First-principles data

r2SCAN gives Ag1 Co4 Hf1 (F-43m) a lattice parameter along the a axis of 6.830 Å.

HSE06 predicts that InHCl (I4/mmm) (at 2 GPa) has a lattice parameter along the a axis of 4.161 Å and a distance from Cl to its farthest first-shell neighbor of 3.072 Å.

HSE06 predicts that Mg1 Na1 O2 Rb1 (C2/c) has a lattice parameter along the a axis of 6.782 Å, a b lattice parameter of 10.10 Å, a unit-cell edge length c of 5.512 Å, a ρ of 3.437 g/cm3, a mean distance to the closest neighbouring atom of 2.242 Å and a β (conventional cell) of 122.6 degrees.

r2SCAN gives a substitutional vanadium impurity at the Ti site in Rh1 Ti2 (I4/mmm) (1/18 substitution) a lattice parameter along the a axis of 3.041 Å, a unit-cell edge length c of 9.784 Å, a mean distance between the dopant and its 14 nearest neighbours of 2.867 Å and a relative change in volume per atom of -0.798 %.

PBEsol gives Ga4 Mn3 (R-3m) a lattice parameter along the a axis of 4.161 Å, a unit-cell edge length c of 19.50 Å, a ρ of 7.561 g/cm3, a mean distance to the closest neighbouring atom of 2.471 Å and a minimum nearest-neighbour distance of 2.429 Å.

r2SCAN gives HfAgGe2 (P4/nmm) a lattice parameter along the a axis of 3.842 Å, a unit-cell edge length c of 9.615 Å, a ρ of 10.10 g/cm3 and a mean distance to the closest neighbouring atom of 2.748 Å.

HSE06 predicts that Al1 As1 In4 P4 (R3m) (under biaxial strain of +1% in the (11-20) plane) has a lattice parameter along the a axis of 4.161 Å, a unit-cell edge length c of 51.27 Å, a ρ of 4.475 g/cm3, a mean distance to the closest neighbouring atom of 2.513 Å, a smallest first-neighbour distance of indium of 2.548 Å and a distance from In to its farthest first-shell neighbor of 2.647 Å.

optB88-vdW predicts that Ba3 O15 Sr2 Ti5 (C2/m) has a lattice parameter along the a axis of 16.847 Å, a b lattice parameter of 5.621 Å, a unit-cell edge length c of 6.884 Å and an angle β between lattice vectors a and c of 105.79 degrees.

BEEF-vdW gives B3 K1 O9 Zn4 (P2/c) a lattice parameter along the a axis of 7.006 Å, a b lattice parameter of 5.059 Å, a unit-cell edge length c of 12.787 Å and an angle β between lattice vectors a and c of 93.45 degrees.

r2SCAN predicts that Ni substituting for Pt in Ir3Pt (I4/mmm) (1 in 8) has a lattice parameter along the a axis of 3.850 Å, a unit-cell edge length c of 7.734 Å, a mean distance between the dopant and its 12 nearest neighbours of 2.697 Å and a relative change in volume per atom of -0.877 %.